CeYH2Br4 (space group P-6m2); r2SCAN+rVV10; minimum Ce–H interatomic distance: 2.27 Å; minimum Y–H interatomic distance: 2.27 Å; minimum Y–Br interatomic distance: 2.94 Å; minimum Ce–Br interatomic distance: 3.01 Å
aluminum telluride (AlTe) (space group No. 160); r2SCAN+rVV10 and r2SCAN; wavenumber of the most intense infrared band: 261 1/cm; IR intensity of the most intense mode: 329 km/mol; ΣI_IR: 368 km/mol; frequency of the highest polar LO mode: 438 1/cm